Simulation summary

AM05 predicts that wurtzite magnesium telluride (space group P63mc) has a unit cell volume (Z = 2) of 135.6 Å³.

r2SCAN predicts that Ni6IrO8 (nickel iridium oxide) (space group Fm-3m) has a unit cell volume (Z = 4) of 587.4 Å³ and a volume per atom of 9.790 Å³.

PBEsol gives the Ba-Pt-Bi compound BaPtBi (space group P213) a unit cell volume (12 atoms) of 377.6 Å³ and a volume per atom of 31.47 Å³.

PET-OMat-S (machine-learned potential) predicts that NbCoSi2 (space group P4/mmm) has a unit cell volume (4 atoms) of 53.51 Å³ and a volume per atom of 13.38 Å³.

r2SCAN predicts that Ti3Mn2CuO (titanium manganese copper oxide) (space group Imm2) has a unit cell volume of 720.7 Å³ and a number of atoms in the cell of 56.

r2SCAN gives Hf2PtNiGe2 (hafnium platinum nickel germanide) (space group R3m) a unit cell volume (hexagonal axes, 18 atoms) of 320.3 Å³.

TPSSh predicts that SiC2N4 (space group Pn-3m) has a unit cell volume (14 atoms) of 294.5 Å³ and a volume per atom of 21.04 Å³.

r2SCAN gives ZnCd15Se16S16 (space group R3) a unit cell volume (hexagonal axes, 144 atoms) of 3282 Å³.